Compound & Space group & System & Functional & Density of states N(E) averaged over approximately E$_F$ ± 0.4 eV [states/eV per atom] \\
\hline
Zr$_4$CN$_3$ & P$\bar{1}$ & neutral carbon on the nitrogen site (C$_\text{N}$) (site 3 of 3), calculated in a cell of 32 atoms & HSE & 0.231 \\